Cu3AlS4 (I-42m), (102)-oriented surface by r2SCAN -> work function Φ 5.9 eV